Computed values

DFT-r2SCAN predicts that Cu1 Ge2 Y1 (space group #11) has a field gradient Vzz (Y) of 1.05 ×10²¹ V/m², a field gradient's asymmetry (Y) of 0.19, a field gradient Vzz (Cu) of 0.84 ×10²¹ V/m², a field gradient's asymmetry (Cu) of 0.11, a quadrupole coupling size (Cu) of 4.48 MHz and a highest NQR line (Cu) of 2.24 MHz.
BEEF-vdW predicts that Hf2ZrSe4Te2 (space group Cm) (at 8 GPa) has a density of states within about 0.2 eV of the Fermi level of 0.227 states/eV per atom.